| crystal | symmetry | system | method | remark | result |
|---|---|---|---|---|---|
| Sr2Bi3 | Pnna | (001) surface, 13.1 Å film | r²SCAN | - | average distance from each atom to its closest neighbor 3.205 angstrom; extent of the slab's atomic coordinates along the surface normal 12.42 angstrom; shortest interatomic distance 2.945 angstrom |
| orthorhombic YRuIr | Imma, no. 74 | +3% biaxial strain in (001), no Poisson relaxation | r²SCAN | - | average distance from each atom to its closest neighbor 2.833 angstrom; minimum distance from Ir to its nearest neighbors 2.710 angstrom; longest Ir bond length in the first coordination shell 2.783 angstrom |
| Cs2Y2S3Te | P3m1 | (11-20) surface, 10.3 Å film | HSE | - | average distance from each atom to its closest neighbor 2.879 angstrom; extent of the slab's atomic coordinates along the surface normal 10.11 angstrom; shortest interatomic distance 2.586 angstrom |
| rhombohedral GeSb2Te4 | R3m, no. 160 | isolated sheet, 2-layer | r2SCAN+rVV10 | - | average distance from each atom to its closest neighbor 2.966 angstrom; z_max − z_min of the atomic positions 25.20 angstrom; average layer spacing d_avg 14.16 angstrom |
| TiCr2AlC2 | P63/mmc | +2.25% shear strain between [11-20] and [0001] | GGA-PBEsol | - | average distance from each atom to its closest neighbor 2.083 angstrom; minimum distance from Ti to its nearest neighbors 2.116 angstrom; longest Ti bond length in the first coordination shell 2.137 angstrom |
| tetragonal Y5Zn(110) surface | P4/mmm, no. 123 | 10.0 Å slab | GGA-PBEsol | - | average distance from each atom to its closest neighbor 3.179 angstrom; extent of the slab's atomic coordinates along the surface normal 7.295 angstrom; shortest interatomic distance 2.963 angstrom |
| trigonal Hg4SSeTe2 | P3m1, no. 156 | at the lattice parameters of Cd4SSeTe2 | r²SCAN | - | average distance from each atom to its closest neighbor 2.686 angstrom; mean Hg-site bond distance (CN = 4) 2.725 angstrom |
| hexagonal Co4PtNi(11-20) surface | P6/mmm, no. 191 | 4.0 Å slab | r²SCAN | - | average distance from each atom to its closest neighbor 2.369 angstrom; extent of the slab's atomic coordinates along the surface normal 2.059 angstrom; shortest interatomic distance 2.311 angstrom |
| rhombohedral Ba2MgAu6Al(11-20) surface | R-3m, no. 166 | 10.3 Å slab | r²SCAN | - | average distance from each atom to its closest neighbor 2.711 angstrom; extent of the slab's atomic coordinates along the surface normal 9.567 angstrom; shortest interatomic distance 2.484 angstrom |
| tetragonal Sc5CoNi4(110) surface | P4/mmm, no. 123 | 8.8 Å slab | GGA-PBEsol | - | average distance from each atom to its closest neighbor 2.561 angstrom; extent of the slab's atomic coordinates along the surface normal 6.727 angstrom; shortest interatomic distance 2.462 angstrom |
| tetragonal Hf4CuNi3Ge8 | I-42m, no. 121 | at the lattice parameters of Hf4CuAg3Ge8 | r²SCAN | - | average distance from each atom to its closest neighbor 2.596 angstrom; mean Ni-site bond distance (CN = 8) 2.557 angstrom |
| tetragonal Ti6CN2(001) surface | P42/mnm, no. 136 | 18.2 Å slab | r²SCAN | - | average distance from each atom to its closest neighbor 2.044 angstrom; extent of the slab's atomic coordinates along the surface normal 16.65 angstrom; shortest interatomic distance 1.904 angstrom |
| monoclinic La4SbP2Se | P2/m, no. 10 | at the lattice parameters of La4AsP2Se | r²SCAN | - | average distance from each atom to its closest neighbor 3.010 angstrom; mean Sb-site bond distance (CN = 6) 3.142 angstrom |
| cubic Sc2Pt6B | Fm-3m, no. 225 | at the lattice parameters of Sc2Ni6B | r²SCAN | - | average distance from each atom to its closest neighbor 2.100 angstrom; average Pt-site bond length (first coordination sphere) 1.941 angstrom |
| tetragonal IrPtAg2Al4 | P4mm, no. 99 | uniaxial ε_[100] = +3%, ε⊥ = 0 | r²SCAN | - | average distance from each atom to its closest neighbor 2.705 angstrom; minimum distance from Al to its nearest neighbors 2.597 angstrom; longest Al bond length in the first coordination shell 3.130 angstrom |
| orthorhombic CaLaAgSeTe2 | Cmcm, no. 63 | at the lattice parameters of SrLaAgSeTe2 | HSE | - | average distance from each atom to its closest neighbor 2.887 angstrom; mean Ca-site bond distance (CN = 9) 3.487 angstrom |
| Li2TaO3 | C2/m | (010) surface, 13.2 Å film | HSE | - | average distance from each atom to its closest neighbor 1.963 angstrom; extent of the slab's atomic coordinates along the surface normal 11.87 angstrom; shortest interatomic distance 1.882 angstrom |
| BaCdLa2O5 | Immm | on the lattice of BaMgLa2O5 | r²SCAN | - | average distance from each atom to its closest neighbor 2.294 angstrom; mean Cd-site bond distance (CN = 2) 1.945 angstrom |
| monoclinic Zr2TiWN4 | C2/m, no. 12 | -1.5% biaxial strain in (100), no Poisson relaxation | r²SCAN | - | average distance from each atom to its closest neighbor 2.143 angstrom; minimum distance from Zr to its nearest neighbors 2.214 angstrom; longest Zr bond length in the first coordination shell 2.252 angstrom |
| tetragonal NaBrF | I4/mmm, no. 139 | at the lattice parameters of NaClF | HSE | - | average distance from each atom to its closest neighbor 2.262 angstrom; average Br-site bond length (first coordination sphere) 2.295 angstrom |
| hcp Ni(10-11) surface | - | 3.7 Å slab | GGA-PBEsol | - | average distance from each atom to its closest neighbor 2.364 angstrom; extent of the slab's atomic coordinates along the surface normal 2.048 angstrom; shortest interatomic distance 2.307 angstrom |
| hexagonal IrCo5(10-10) surface | P-62m, no. 189 | 11.3 Å slab | GGA-PBEsol | - | average distance from each atom to its closest neighbor 2.428 angstrom; extent of the slab's atomic coordinates along the surface normal 9.882 angstrom; shortest interatomic distance 2.339 angstrom |
| VFe3 | Pm-3m | +1% uniaxial strain along [111], other dimensions held | r²SCAN | doubtful | average distance from each atom to its closest neighbor 2.568 angstrom; minimum distance from V to its nearest neighbors 2.568 angstrom; longest V bond length in the first coordination shell 2.585 angstrom |
| tetragonal Mn2Fe3Pt5 | P4/mmm, no. 123 | at the lattice parameters of Mn2Fe3Ni5 | GGA-PBEsol | doubtful | average distance from each atom to its closest neighbor 2.448 angstrom; mean Pt-site bond distance (CN = 12) 2.470 angstrom |
| hexagonal Ti4AuC2As(11-20) surface | P-6m2, no. 187 | 4.6 Å slab | r²SCAN | - | average distance from each atom to its closest neighbor 2.200 angstrom; extent of the slab's atomic coordinates along the surface normal 3.846 angstrom; shortest interatomic distance 1.979 angstrom |
| orthorhombic TaPt2(001) surface | Pnma, no. 62 | 4.3 Å slab | r²SCAN | - | average distance from each atom to its closest neighbor 2.553 angstrom; extent of the slab's atomic coordinates along the surface normal 2.973 angstrom; shortest interatomic distance 2.516 angstrom |
| cubic LaYRuCu(110) surface | F-43m, no. 216 | 12.2 Å slab | r²SCAN | - | average distance from each atom to its closest neighbor 2.826 angstrom; extent of the slab's atomic coordinates along the surface normal 10.33 angstrom; shortest interatomic distance 2.547 angstrom |
| tetragonal Co3PtNi2 | I41/amd, no. 141 | +2.4% biaxial strain in (001), no Poisson relaxation | GGA-PBEsol | - | average distance from each atom to its closest neighbor 2.502 angstrom; minimum distance from Pt to its nearest neighbors 2.569 angstrom; longest Pt bond length in the first coordination shell 2.596 angstrom |
| CoAsS | P21/c | on the lattice of CoPS | r²SCAN | - | average distance from each atom to its closest neighbor 2.195 angstrom; mean As-site bond distance (CN = 4) 2.270 angstrom |
| CdRh2Al | Fm-3m | on the lattice of CdRh2In | r²SCAN | - | average distance from each atom to its closest neighbor 2.765 angstrom; mean Al-site bond distance (CN = 8) 2.765 angstrom |
| trigonal YTlSnI6 | P312, no. 149 | at the lattice parameters of YTlGeI6 | r²SCAN | - | average distance from each atom to its closest neighbor 3.079 angstrom; mean Sn-site bond distance (CN = 6) 3.136 angstrom |
| rhombohedral CrGaB2O6 | R-3, no. 148 | 120° spin-spiral state | GGA-PBEsol | - | average distance from each atom to its closest neighbor 1.504 angstrom |